{"compound": "TiWCoAg", "space_group": "Pm, No. 6", "method": "DFT-PBEsol", "average distance d_avg from Ag to the 9 nearest atoms [angstrom]": 2.775}